Task: estimate the PBEsol result for InScGe₂O₇ (C2/m).
Answer: volume of the conventional unit cell (Z = 4) 557.9 Å³

Task: estimate the r2SCAN+rVV10 result for MgZn₇O₈ (P3m1).
Answer: volume of the conventional unit cell 188.0 Å³, number of formula units Z 1 and volume per atom 11.75 Å³

Task: estimate the r²SCAN result for WIr₃Si₄ (Cm).
Answer: volume of the conventional unit cell 459.2 Å³ and number of formula units Z 4

Task: estimate the rigid-ion Morse (force field) result for SnSi₂O₆ (C222).
Answer: volume of the conventional unit cell 302.5 Å³, number of formula units Z 2 and volume per atom 16.80 Å³

Task: estimate the HSE06 result for Ru₂NiAgAl₆ (Amm2).
Answer: volume of the conventional unit cell (20 atoms) 276.1 Å³

Task: estimate the r2SCAN+U result for AgNiGaF6 (P-31c).
Answer: volume of the conventional unit cell (Z = 2) 243.0 Å³ and volume per atom 13.50 Å³

Q: What does r2SCAN+U give for Ni₂CrO₃ (Immm)?
A: The volume of the conventional unit cell (Z = 2) is 114.8 Å³.

Q: What does vdW-DF give for LiCuSe (P6̄m2)?
A: The volume of the conventional unit cell (Z = 1) is 59.60 Å³.

Q: What does LDA give for BaPb₃ (R3̄m)?
A: The volume of the conventional unit cell (hexagonal axes, Z = 9) is 1127 Å³ and the volume per atom is 31.31 Å³.

Task: estimate the PBEsol result for antifluorite Rb₂Se.
Answer: volume of the conventional unit cell 502.2 Å³ and number of formula units Z 4

Q: What does PBE give for BaPt2S3 (P41212)?
A: The volume of the conventional unit cell is 584.7 Å³ and the number of atoms in the cell is 24.

Task: estimate the MACE-MPA-0 (machine-learned potential) result for Zn₃PBi (Pmm2).
Answer: volume of the conventional unit cell 113.5 Å³ and number of atoms in the cell 5

Q: What does r²SCAN give for BaPtIrGe₂ (I4̄m2)?
A: The volume of the conventional unit cell (Z = 2) is 219.8 Å³.

Q: What does r2SCAN+rVV10 give for BN (P6̄m2)?
A: The volume of the conventional unit cell (4 atoms) is 34.96 Å³ and the volume per atom is 8.740 Å³.

Q: What does r²SCAN give for ScV₂O₄ (Cmmm)?
A: The volume of the conventional unit cell is 149.9 Å³ and the number of formula units Z is 2.

Q: What does r2SCAN+rVV10 give for MoCrO₅S (Pm)?
A: The volume of the conventional unit cell (8 atoms) is 133.5 Å³ and the volume per atom is 16.69 Å³.

Task: estimate the r²SCAN result for Na₃HClF (C2/m).
Answer: volume of the conventional unit cell 393.7 Å³ and number of formula units Z 4

Task: estimate the r2SCAN+rVV10 result for Y4GaTeSe2 (P2/m).
Answer: volume of the conventional unit cell 205.3 Å³ and number of atoms in the cell 8

Task: estimate the PBE result for Cr₃AlB₄ (Pmmm).
Answer: volume of the conventional unit cell (Z = 1) 69.76 Å³

Task: estimate the r²SCAN result for SrYRh4 (F-43m).
Answer: volume of the conventional unit cell 436.6 Å³, number of formula units Z 4 and volume per atom 18.19 Å³

Task: estimate the r2SCAN+rVV10 result for RbDy₂Cl₇ (Pnma).
Answer: volume of the conventional unit cell (Z = 4) 1092 Å³

Q: What does PBEsol give for CdSiN₂ (R3m)?
A: The volume of the conventional unit cell (hexagonal axes, 12 atoms) is 145.6 Å³.

Task: estimate the HSE06 result for W₃As₄ (I4/mmm).
Answer: volume of the conventional unit cell (Z = 2) 219.8 Å³

Task: estimate the r²SCAN result for ordered NaSn₀.₅Ge₀.₅Cl₃ (R3).
Answer: volume of the conventional unit cell (hexagonal axes, 30 atoms) 907.0 Å³